DFT results

We ran r2SCAN+rVV10 on ordered W<sub>0.5</sub>Mo<sub>0.5</sub>Te<sub>0.5</sub>Se<sub>1.5</sub> in P3m1 and found that its bulk modulus B is 48 GPa. We ran r2SCAN meta-GGA on Zr<sub>3</sub>SnO in Cmcm and found that its real part of the dielectric function at 633 nm is 2.0 and its Im(ε) at 633 nm is 19. When In<sub>2</sub>Mo<sub>6</sub>Se<sub>7</sub> in R3 is calculated with r2SCAN meta-GGA, the enthalpy of formation is -0.51 eV/atom. We ran HISS on CuCd<sub>2</sub>InS<sub>4</sub> in I-42m and found that its average electron effective mass is 0.18 m_0. We ran r2SCAN with HSE06 band edges on a C dopant on a N site (C<sub>N</sub>) in Zn<sub>2</sub>GaO<sub>2</sub>N in Cmc2<sub>1</sub> and found that its zero-phonon energy for hole capture at a centre of charge -1 is 1.84 eV, its E<sub>rel</sub> (h⁺ capture at q = -1) is 0.57 eV, its average vibrational quantum for hole capture by a center of charge -1 is 52 meV, its S (Huang–Rhys, lower bound) for h⁺ capture at q = -1 is 10.8, its classical energy barrier for hole capture by multiphonon emission at charge -1 is 0.72 eV and its PL peak position for radiative hole capture by the -1 charge state is 1.28 eV. When Nb<sub>3</sub>Tl/a-SiO<sub>2</sub> is calculated with r2SCAN meta-GGA (remark: a learned potential made the glass), the metal gate effective work function is 4.038 eV, the separated-electrode WF is 4.071 eV and the unrelaxed W<sub>ad</sub> is 0.737 J m-2. When a cubic ScAuSn(100)/rock-salt MgO(100) heterostructure is calculated with r2SCAN+rVV10 with HSE06 band edges, the valence band offset E<sub>v</sub>(ScAuSn) − E<sub>v</sub>(MgO) is 3.22 eV and the conduction band offset E<sub>c</sub>(ScAuSn) − E<sub>c</sub>(MgO) is -3.31 eV. When Ge on Si's site next to a vacancy of N in beta-Si3N4 in P63/m is calculated with r2SCAN meta-GGA, the E<sub>b</sub> (Ge<sub>Si</sub>[0] + v<sub>N</sub>[+3] -> (Ge<sub>Si</sub>–v<sub>N</sub>)[+3], positive means attraction) is 0.25 eV, the E<sub>b</sub> (Ge<sub>Si</sub>[0] + v<sub>N</sub>[+1] -> (Ge<sub>Si</sub>–v<sub>N</sub>)[+1], positive means attraction) is 0.96 eV, the E<sub>b</sub> (Ge<sub>Si</sub>[0] + v<sub>N</sub>[0] -> (Ge<sub>Si</sub>–v<sub>N</sub>)[0], positive means attraction) is 1.23 eV, the E<sub>b</sub> (Ge<sub>Si</sub>[0] + v<sub>N</sub>[−1] -> (Ge<sub>Si</sub>–v<sub>N</sub>)[−1], positive means attraction) is 1.29 eV, the E<sub>b</sub> (Ge<sub>Si</sub>[0] + v<sub>N</sub>[−2] -> (Ge<sub>Si</sub>–v<sub>N</sub>)[−2], positive means attraction) is 1.58 eV and the E<sub>b</sub> (Ge<sub>Si</sub>[−2] + v<sub>N</sub>[−1] -> (Ge<sub>Si</sub>–v<sub>N</sub>)[−3], positive means attraction) is 1.21 eV. We ran r2SCAN meta-GGA on Ir5Zn2GeB2 in P4/mbm and found that its absolute value of the nuclear quadrupole coupling constant of germanium is 43.9 MHz, its maximum germanium nuclear quadrupole resonance (NQR) frequency is 7.32 MHz, its boron electric field gradient (V<sub>zz</sub>) is 0.38 ×10²¹ V/m², its absolute value of the nuclear quadrupole coupling constant of boron is 0.371 MHz and its maximum boron nuclear quadrupole resonance (NQR) frequency is 0.194 MHz. When TlSe-type TlInS<sub>2</sub> is calculated with HSE06 hybrid DFT, the smallest HSE06 direct gap between the first and second conduction bands near the band edge (up to 5 eV) is 1.76 eV. We ran r2SCAN meta-GGA on NiPtP in P2<sub>1</sub>/m and found that its average volume per atom is 13.6 A^3/atom. We ran HSE06 with spin–orbit coupling on mobile holes (h⁺) in CdAlCl<sub>4</sub> in P-1 (remark: The holes are so heavy that they may hop rather than move in bands, which the calculation assumes) and found that its S (300 K, doping 1e+18 cm⁻³) is 747 μV K⁻¹, its S (300 K, doping 1e+19 cm⁻³) is 548 μV K⁻¹, its S (300 K, doping 1e+20 cm⁻³) is 351 μV K⁻¹ and its S (300 K, doping 1e+21 cm⁻³) is 154 μV K⁻¹. When Y3Ag4SnS8 in R-3m is calculated with r2SCAN meta-GGA, the G-modulus is 20.5 GPa, the tensile modulus is 56.0 GPa, the Poisson's ratio is 0.37, the theoretical density is 5.25 g cm⁻³, the incompressibility K is 68.8 GPa and the universal anisotropic index is 1.8. When Sc<sub>3</sub>Os<sub>3</sub>Ge<sub>2</sub>B in Pnma is calculated with r2SCAN meta-GGA, the average volume per atom is 15.6 A^3/atom. When a (0001)-oriented surface of AgCuSr$_2$As$_2$ in P$\bar{6}$m2 (outermost layer half a layer of Sr, subsurface CuAs and, on the other side, outermost layer half a layer of Sr, subsurface AgAs) is calculated with r2SCAN meta-GGA (remark: The ionisation energy lies outside the usual range, so it may be wrong), the mean surface energy γ is 0.98 J m-2 and the tensile surface stress averaged over both faces and all in-plane directions is 0.3 N/m. We ran r2SCAN meta-GGA on NbVCAs in P-3m1 and found that its real part of the dielectric function at 633 nm is -1.8 and its Im(ε) at 633 nm is 21. We ran r2SCAN meta-GGA on Ta<sub>4</sub>Ir<sub>5</sub>Al in P2/m and found that its G-modulus is 108 GPa and its tensile modulus is 287 GPa. When the MgTe(010) surface in Pmmn (t<sub>film</sub> = 14.0 Å) is calculated with DFT-LDA, the computed energy band gap is 2.25 eV. As measured, bulk MgTe (phase not stated) has a band gap of 3.49 eV. We ran r2SCAN with HSE06 band edges on C49-TiSi2 on GaAs(001) (remark: this method failed a lab check: a barrier's change between two contacts on one III–V crystal; this method failed a lab check: a barrier's change between two nitrides or other such compounds on Si or Ge) and found that its Schottky barrier height for electrons is 0.82 eV and its Schottky barrier height for holes is 0.41 eV. We ran r2SCAN meta-GGA on YB<sub>6</sub> in Pm-3m and found that its enthalpy of formation is -0.47 eV/atom. We ran r2SCAN meta-GGA on ZrPdGa in P6<sub>3</sub>/mmc and found that its average atomic basin volume of zirconium from Bader analysis is 14.5 Å3, its average atomic basin volume of palladium from Bader analysis is 20.6 Å3 and its average atomic basin volume of gallium from Bader analysis is 16.2 Å3. When Cu<sub>6</sub>InSn in Fm-3m (cell parameters taken from Ag<sub>6</sub>InSn) is calculated with r2SCAN meta-GGA, the mean nearest-neighbor separation is 2.974 Å and the average distance from the Cu site to its 12 nearest neighbors is 2.974 Å. When cubic TaIr<sub>3</sub>(100)/brownmillerite Ba<sub>2</sub>In<sub>2</sub>O<sub>5</sub>(100) is calculated with r2SCAN+rVV10 with HSE06 band edges (remark: this method failed a lab check: a barrier's change between two metals on one substrate), the Schottky barrier height for electrons is 1.69 eV and the Schottky barrier height for holes is 0.49 eV. We ran r2SCAN meta-GGA on Li3Mn2PaSe6 in C2/m and found that its Θ<sub>CW</sub> is -93 K.